Simulation summary

compound & space group & case & theory & remark & result \\
\hline
tetragonal BiAsO4 (bismuth(III) arsenate) & I4_1/amd, tetragonal & in the BiTaO4 lattice & HSE06 & - & theoretical minimum direct band gap 4.468 eV; median of the optical transition energies 7.931 eV \\
a-Al–O (40 at.% Al and 60 at.% O) & - & interstitial Ag atom, site-to-site average & HSE06 & this method missed its lab check; a learned potential made the glass; only 3 of 6 sites gave a value; often inside a band & ε_vert(+1→+2) − E_VBM -0.75 eV; vertical charge transition level below the CBM, charge +1 to +2 6.25 eV \\
orthorhombic La2Mg4RuPd & Amm2, orthorhombic & - & r2SCAN & metallic, and in good metals electrons carry most of the heat & K/G 2.14; longitudinal sound velocity vL 4.05 km/s; shear-wave speed cs 2.18 km/s; average sound speed v_avg 2.43 km/s; Debye temperature TD 252 K; κ_min 0.57 W/(m K) \\
tetragonal Ca4AsNSe & I4mm, tetragonal & p-type carriers & r2SCAN+SOC & - & S at carrier concentration 1e+18 cm⁻³ and T = 900 K 648 μV K⁻¹; S at carrier concentration 1e+19 cm⁻³ and T = 900 K 452 μV K⁻¹; S at carrier concentration 1e+20 cm⁻³ and T = 900 K 262 μV K⁻¹; S at carrier concentration 1e+21 cm⁻³ and T = 900 K 111 μV K⁻¹ \\
Sc2Ir4AlSi3 & P-4m2 & - & r2SCAN & - & absolute value of the nuclear quadrupole coupling constant of aluminum 2.48 MHz; highest pure quadrupole resonance frequency of aluminum 0.743 MHz \\
rhombohedral HfGeCl6 & R-3, rhombohedral & - & the Bethe-Salpeter equation (on r2SCAN's bands) & - & lowest singlet exciton binding energy from the Bethe–Salpeter equation 0.452 eV; energy of the first bright exciton relative to the lowest singlet exciton 0.000 meV; energy difference ΔE between the first non-dark singlet state and the lowest singlet state 0.000 meV; total oscillator strength density of the lowest-lying bright exciton 2.00 per nm³; first bright exciton's oscillator strength in its most strongly absorbed polarisation 6.0 per nm³; singlet–triplet exchange splitting of the lowest exciton 210.8 meV \\
monoclinic ordered NiTe0.5Se1.5 & C2/m, monoclinic & - & rev-vdW-DF2 & - & volume 19 Å³ per atom \\
Sc9Hf2Zr & Immm & - & BEEF-vdW & - & volume 24 Å³ per atom \\
RhPdZn6 & Fmmm & - & r2SCAN & - & Rh 4d orbital occupancy per atom 8.9; centroid of the occupied Rh 4d PDOS (EF = 0) -2.30 eV; Pd 4d orbital occupancy per atom 9.6; centroid of the occupied Pd 4d PDOS (EF = 0) -3.46 eV; Zn 3d orbital occupancy per atom 10; centroid of the occupied Zn 3d PDOS (EF = 0) -7.68 eV \\
Zr4PtCu & I422 & - & PET-OMAD-S (machine-learned potential) & - & volume 19 Å³ per atom \\
orthorhombic HfSn3Zr4N2 & Fmmm, orthorhombic & - & PBEsol & - & mean density of states in a window of roughly ±0.2 eV centred on EF 0.689 states/eV per atom; G_VRH 52.78 GPa; VRH Young's modulus 137.6 GPa; ν_VRH 0.303; polycrystalline longitudinal elastic wave velocity vl 4.793 km/s; shear sound speed (polycrystalline) 2.548 km/s \\
triclinic Cu5Cr2O10 & P-1, triclinic & - & r2SCAN+U & - & d(log moment)/d(log volume) -1.45; bulk modulus 60.6 GPa \\